{"compound": "InBiBa2O6", "space_group": "No. 225", "method": "HSE06 + SOC", "electron effective mass [m₀]": 0.15}
{"compound": "YLaTe3", "space_group": "No. 62", "method": "r²SCAN+rVV10", "electron effective mass [m₀]": 0.39}